{"formula": "USi2", "sg": "I41/amd", "xc": "HSE06+D3", "total spin moment per formula unit [μB]": 2.53}
{"formula": "ScMoN3", "sg": "C2/m", "xc": "r²SCAN", "total spin moment per formula unit [μB]": 0.00}
{"formula": "Zr2Cu3Si", "sg": "R-3m", "xc": "N12", "remark": "doubtful: a missing or small moment may come from starting with too little spin, or none", "total spin moment per formula unit [μB]": 0.12}
{"formula": "Cs4NaSn8TeI3Cl16", "sg": "P1", "xc": "HSEsol", "total spin moment per formula unit [μB]": 0.00}
{"formula": "Na2MnCoAs2", "sg": "P-4m2", "xc": "GGA-PBE", "remark": "doubtful; another spin order may be lower", "total spin moment per formula unit [μB]": 1.48}
{"formula": "Lu2SnSe4", "sg": "Fd-3m", "xc": "r2SCAN+rVV10", "total spin moment per formula unit [μB]": 0.00}
{"formula": "InF3", "sg": "R-3c", "xc": "rev-vdW-DF2", "total spin moment per formula unit [μB]": 0.00}
{"formula": "Ni7Zn3", "sg": "C2/m", "xc": "LDA", "total spin moment per formula unit [μB]": 1.64}
{"formula": "RbTaNb2O8", "sg": "Cmmm", "xc": "r2SCAN+rVV10", "total spin moment per formula unit [μB]": 0.00}
{"formula": "K2SrPaS4", "sg": "P2/m", "xc": "r2SCAN+rVV10", "total spin moment per formula unit [μB]": 1.00}
{"formula": "CoNi7Si2", "sg": "I4/mmm", "xc": "MS0", "remark": "not the ground state", "total spin moment per formula unit [μB]": 3.92}
{"formula": "RbAuTe", "sg": "Cmcm", "xc": "GGA-PBE", "total spin moment per formula unit [μB]": 0.00}